First-principles data

At the BLYP level, Sr(N$_{3}$)$_{2}$ in Fddd shows a unit cell volume (56 atoms) of 904.4 Å³.
According to DFT-HSE06, Cs$_{2}$BiOF$_{5}$ in I4mm has a unit cell volume of 432.0 Å³ and a number of formula units Z of 2.
According to r2SCANh, NaSc2NbO6 in R3 has a unit cell volume (hexagonal axes) of 354.3 Å³, a number of atoms in the cell of 30 and a volume per atom of 11.81 Å³.
According to DFT-r2SCAN, CaPb$_{4}$S$_{5}$ in I4/m has a unit cell volume of 520.9 Å³, a number of formula units Z of 2 and a volume per atom of 26.05 Å³.
At the DFT-r2SCAN level, NaTlIn in P6$_{3}$mc shows a unit cell volume of 164.8 Å³ and a number of atoms in the cell of 6.
According to N12, Hf$_{4}$ZrC$_{4}$ in I4/m has a unit cell volume (Z = 2) of 241.5 Å³.
At the BEEF-vdW level, TaNbWSi$_{6}$ in P2 shows a unit cell volume of 128.3 Å³ and a number of atoms in the cell of 9.
At the DFT-r2SCAN level, LaPt$_{3}$As in P4/nmm shows a unit cell volume of 193.4 Å³, a number of formula units Z of 2 and a volume per atom of 19.34 Å³.
According to r2SCAN+rVV10, rhombohedral YOF has a unit cell volume (hexagonal axes) of 233.8 Å³ and a number of atoms in the cell of 18.
At the DFT-PBE level, W$_{2}$MoSi$_{6}$ in C222 shows a unit cell volume of 244.4 Å³ and a number of formula units Z of 2.
According to DFT-r2SCAN, Sc$_{2}$MgSn$_{2}$ in Cmc2$_{1}$ has a unit cell volume of 477.2 Å³ and a number of formula units Z of 4.
According to DFT-PBEsol, rock-salt RbI has a unit cell volume of 374.9 Å³, a number of formula units Z of 4 and a volume per atom of 46.86 Å³.
According to MACE-MPA-0 (machine-learned potential), rutile SnO2 in P42/mnm has a unit cell volume of 75.20 Å³ and a number of formula units Z of 2.
According to DFT-PBEsol, MnFeB$_{2}$ in Pmc2$_{1}$ has a unit cell volume of 63.42 Å³ and a number of formula units Z of 2.
At the SevenNet-0 (machine-learned potential) level, SrAg$_{2}$Sn$_{2}$ in I4/mmm (remark: doubtful: it relaxed to a cell whose proportions differ from the given one's by over 8%) shows a unit cell volume of 267.9 Å³ and a number of formula units Z of 2.
At the rev-vdW-DF2 level, α-GeSe in Pnma shows a unit cell volume (Z = 4) of 187.8 Å³ and a volume per atom of 23.47 Å³.
At the r2SCAN+D3 level, LaSbS$_{2}$Br$_{2}$ in P2$_{1}$/c shows a unit cell volume of 1358 Å³ and a number of formula units Z of 8.
At the r2SCAN+D3(BJ) level, W2VSnS8 in Imm2 shows a unit cell volume of 455.0 Å³, a number of formula units Z of 2 and a volume per atom of 18.96 Å³.
According to DFT-PBEsol, Hf3Sn in Pm-3n has a unit cell volume (8 atoms) of 168.0 Å³ and a volume per atom of 21.00 Å³.
According to DFT-r2SCAN, TaRh2Cu in Fm-3m has a unit cell volume (Z = 4) of 226.4 Å³.
At the DFT (LDA) level, AlTaO$_{4}$ in Cmmm shows a unit cell volume (Z = 2) of 121.7 Å³.
At the revPBE level, Sr2Co2O5 in Ima2 shows a unit cell volume (Z = 4) of 493.2 Å³.
According to BEEF-vdW, LaYPdGa in Amm2 has a unit cell volume of 204.7 Å³ and a number of atoms in the cell of 8.
At the DFT-r2SCAN level, RbPbBiF$_{6}$ in Cmcm shows a unit cell volume (Z = 4) of 629.3 Å³ and a volume per atom of 17.48 Å³.